formula & symmetry & case & method & remark & result \\
\hline
rhombohedral InCr$_2$VO$_6$ (indium chromium vanadium oxide) & R3, No. 146 & at 300 K & r2SCAN+U & - & cubic anharmonicity of the forces at classical thermal amplitudes as a percentage of the harmonic term 15; percent of heat-carrying phonon scattering due to four-phonon processes 2; wave-like tunneling share of κ$_L$ in percent 2 \\
hexagonal intermetallic ScZrTi & P$\bar{6}$m2, No. 187 & - & DFT (r2SCAN) & - & local magnetic moment on Sc -0.05 μB; local magnetic moment on Zr -0.13 μB; local magnetic moment on Ti 0.59 μB \\
Ba2Pd12Bi7 & P-3 & - & DFT (r2SCAN) & - & DOS at E$_F$ with SOC 0.50 per eV per atom \\
rhombohedral Ca$_4$ScTa$_3$N$_8$ (calcium scandium tantalum nitride) & R$\bar{3}$m, No. 166 & - & DFT (r2SCAN) & - & g(E$_F$) 0.19 per eV per atom \\
NaTlS & P3m1 & - & DFT (PBEsol) & - & electron effective mass 0.22 mₑ \\
monoclinic RbKSi$_2$O$_5$ & P2$_1$/c, No. 14 & - & DFT (r2SCAN) & - & average net Bader charge per Rb atom 0.89 e; average net Bader charge per K atom 0.86 e; average net Bader charge per Si atom 3.32 e; average net Bader charge per O atom -1.68 e \\
monoclinic Y$_6$C$_3$S & P2$_1$/m, No. 11 & - & DFT (r2SCAN) & - & average net Bader charge per Y atom 1.45 e; average net Bader charge per C atom -2.35 e; average net Bader charge per S atom -1.64 e \\
LaNiRhGaP & P4/nmm & - & DFT (r2SCAN) & - & bandwidth of hyperbolic dispersion 0.00 eV; average interband ε₂ between 800 and 2500 nm 29 \\
IrCo & Pnma & (100) surface, 9.1 Å film & r2SCAN+rVV10 & - & DOS within ~0.2 eV of E$_F$ 1.190 states/eV per atom; spin polarisation in the vicinity of the Fermi level 6.35 %; maximum spin magnetic moment on a single atom 2.076 μB \\
tetragonal CsNa$_2$VSe$_4$ (cesium sodium vanadium selenide) & I$\bar{4}$2m, No. 121 & - & r2SCAN+rVV10 & - & m$_h$* (ab plane) 2.0 mₑ; hole effective mass along c 1.5 mₑ \\
tetragonal HfZr$_2$NbO (hafnium zirconium niobium oxide) & P4/mmm, No. 123 & - & DFT (r2SCAN) & - & principal EFG component V$_{zz}$ at the O site -0.32 ×10²¹ V/m²; electric field gradient asymmetry η at the oxygen nucleus 0.00; magnitude of the O quadrupole coupling constant 0.198 MHz; highest nuclear quadrupole resonance frequency of oxygen 0.059 MHz \\
rhombohedral KYIn$_2$Br$_6$ (potassium yttrium indium bromide) & R3, No. 146 & neutral Y on the In site (site 1 of 2), 30-atom cell & PBEsol+SOC & doubtful & cell spin magnetic moment 1.993 μB; maximum spin magnetic moment on a single atom 0.490 μB; maximum on-site orbital magnetic moment (absolute value) 0.017 μB \\